Simulation summary

CeCuOSe in P4/nmm by r2SCAN shifted to the HSE06 gap → calculated offset of the absorption onset above the band gap 0.03 eV, direct optical absorption onset E<sub>onset</sub> at 10 μm⁻¹ 3.08 eV, direct optical absorption coefficient α at λ = 589 nm 0.00 per μm, theoretical maximum power conversion efficiency of a 0.5 μm thick solar cell from direct absorption 10.5 %
MnSc<sub>6</sub>O<sub>12</sub> in R-3 by r2SCAN+U → second-order elastic constant C<sub>15</sub> 11.7 GPa
La2PtAuZn4 in Amm2 by DFT (r2SCAN) → E<sub>f</sub> -0.66 eV per atom
CsAuS<sub>2</sub> in P4/mbm by r2SCAN+rVV10 → energy above the hull (EAH) 0.0 meV/atom, cohesive energy (E<sub>coh</sub>) 3.40 eV per atom, ρ<sub>calc</sub> 5.75 g/cm^3, ΔH<sub>f</sub> (incl. SOC) -0.726 eV per atom
C<sub>14</sub>H<sub>16</sub>N<sub>2</sub>O<sub>4</sub> in Pc by r2SCAN+rVV10 → Bader partial charge averaged over C sites 0.38 e, Bader partial charge averaged over H sites 0.15 e, Bader partial charge averaged over O sites -1.25 e, Bader partial charge averaged over N sites -1.33 e
Rb<sub>2</sub>MoO<sub>2</sub>F<sub>4</sub> in Ama2 by DFT (r2SCAN) → effective mass of electrons along the crystallographic a axis 10 mₑ, m<sub>e</sub>* along c 18 mₑ
PbCuF<sub>6</sub> in P-1 by r2SCAN+U+rVV10 → calculated energy band gap 1.97 eV
K2AgPuCl8 in P2/m by r2SCAN+rVV10 → m<sub>h</sub>* along b 1.5 mₑ, hole effective mass m<sub>h</sub>* at 9° to the [101] axis 16 mₑ